Experimental results

## Nb0.2Re0.8 (I-43m, α-Mn type)
Experimental results
Sommerfeld coefficient: 5 mJ/(mol K²)

## Fe
Experimental results
Sommerfeld coefficient: 4.98 mJ/(mol K²)

## Sn (I41/amd, white)
Experimental results
Sommerfeld coefficient: 1.75 mJ/(mol K²)

## UPt3 (low-temperature C/T)
Experimental results
Sommerfeld coefficient: 448 mJ/(mol K²)

## YbBiPd (F-43m, MgAgAs type)
Experimental results
Sommerfeld coefficient: 240 mJ/(mol K²)

## CeNiGe3 (Cmmm, SmNiGe3 type)
Experimental results
Sommerfeld coefficient: 40 mJ/(mol K²)

## Sc (about 99.8% purity, specimen I)
Experimental results
Sommerfeld coefficient: 10.9 mJ/(mol K²)

## Sc0.757In0.243 (P63/mmc, D0_19, at 9.98 T, spin fluctuations quenched)
Experimental results
Sommerfeld coefficient: 10 mJ/(mol K²)

## Zn
Experimental results
Sommerfeld coefficient: 0.638 mJ/(mol K²)

## UPt5
Experimental results
Sommerfeld coefficient: 91.8 mJ/(mol K²)

## Nb
Experimental results
Sommerfeld coefficient: 7.81 mJ/(mol K²)

## Ta
Experimental results
Sommerfeld coefficient: 5.65 mJ/(mol K²)

## La2C3 (I-43d, Pu2C3 type)
Experimental results
Sommerfeld coefficient: 10.6 mJ/(mol K²)

## Rb
Experimental results
Sommerfeld coefficient: 2.44 mJ/(mol K²)

## Ce2Zn17 (linear term extracted from paramagnetic state above 5 TN)
Experimental results
Sommerfeld coefficient: 160 mJ/(mol K²)

## SnMo6S8 (Chevrel phase, derived from jump at Tc with strong-coupling correction)
Experimental results
Sommerfeld coefficient: 79 mJ/(mol K²)

## Mg2Si0.5Sn0.5 (polycrystal, 1.9e+20 carriers per cm³, n-type, Sb-doped, Mg excess)
Experimental results
Sommerfeld coefficient: 0.36 mJ/(mol K²)

## CeInPt4 (extrapolated to 0 K)
Experimental results
Sommerfeld coefficient: 2500.2 mJ/(mol K²)

## KOs2O6 (β-pyrochlore, approximate)
Experimental results
Sommerfeld coefficient: 71.01 mJ/(mol K²)

## ZrC
Experimental results
Sommerfeld coefficient: 0.75 mJ/(mol K²)

## Pr (approximate)
Experimental results
Sommerfeld coefficient: 22 mJ/(mol K²)

## UGe3 (Pm-3m, AuCu3 type)
Experimental results
Sommerfeld coefficient: 20.4 mJ/(mol K²)

## Ir (Fm-3m, A1)
Experimental results
Sommerfeld coefficient: 3.19 mJ/(mol K²)

## CeSn3 (Pm-3m, AuCu3 type, low-temperature linear term)
Experimental results
Sommerfeld coefficient: 52.8 mJ/(mol K²)

## MgB2 (polycrystal)
Experimental results
Sommerfeld coefficient: 2.529 mJ/(mol K²)

## CeRhSi3 (BaNiSn3 type)
Experimental results
Sommerfeld coefficient: 120 mJ/(mol K²)

## CrO2 (fit including T^3/2 magnon term)
Experimental results
Sommerfeld coefficient: 2.499 mJ/(mol K²)

## Fe (rough value)
Experimental results
Sommerfeld coefficient: 5.02 mJ/(mol K²)

## UN (Fm-3m, NaCl type)
Experimental results
Sommerfeld coefficient: 49 mJ/(mol K²)

## YbRhSb (Pnma, TiNiSi type, in the magnetically ordered state)
Experimental results
Sommerfeld coefficient: 369 mJ/(mol K²)

## UCo2Zn20
Experimental results
Sommerfeld coefficient: 350 mJ/(mol K²)

## UPd2Al3 (normal state)
Experimental results
Sommerfeld coefficient: 150 mJ/(mol K²)